Computed values

According to HSE06, an interstitial H atom in KNaTe in Pnma, orthorhombic has an ε(−1/+1) − E_v of 1.70 eV and an E_c − ε(−1/+1) of 1.20 eV. At the r²SCAN with HSE06 band edges level, a substitutional Al impurity at the Zn site in stannite Cu2GeSe4Zn shows an ε(0/+1) − E_v of 0.80 eV and an E_c − ε(0/+1) of 0.01 eV. According to DD-RSH-CAM, interstitial H in CdZnTe2 in I-42d has an ε(−1/+1) − E_v of 1.30 eV and an E_c − ε(−1/+1) of 1.01 eV. At the r²SCAN+rVV10 with HSE06 band edges level, a substitutional Li impurity at the Cd site in ordered Mg0.25Cd0.75Te in P-43m, cubic (remark: further charges may be stable) shows an ε(−1/0) − E_v of 0.15 eV and an E_c − ε(−1/0) of 1.85 eV.